r2SCAN + SOC gives negative charge carriers (e⁻) in PtRb$_2$I$_6$ in Fm$\bar{3}$m, cubic (remark: The undoped crystal's own electrons and holes change the coefficient by 10 μV/K or more up to 10¹⁹ per cm³ at 600 K and up to 10¹⁹ at 900 K, and the second set's often at heavier doping and lower temperature too. Those values hang on the gap, and on giving electrons and holes the same relaxation time. r2SCAN usually makes a gap too narrow. HSE06 gives these bands a gap of 0.91 eV) a Seebeck coefficient (1e+18 cm⁻³ doping, 900 K) of -173 μV/K, a Seebeck coefficient (1e+19 cm⁻³ doping, 900 K) of -221 μV/K, a Seebeck coefficient (1e+20 cm⁻³ doping, 900 K) of -208 μV/K and a Seebeck coefficient (1e+21 cm⁻³ doping, 900 K) of -62 μV/K.
HSE06 + SOC gives negative charge carriers (e⁻) in Mg$_5$BaSb$_4$ in P$\bar{3}$m1, trigonal a Seebeck coefficient (1e+18 cm⁻³ doping, 900 K) of -344 μV/K, a Seebeck coefficient (1e+19 cm⁻³ doping, 900 K) of -409 μV/K, a Seebeck coefficient (1e+20 cm⁻³ doping, 900 K) of -225 μV/K and a Seebeck coefficient (1e+21 cm⁻³ doping, 900 K) of -72 μV/K.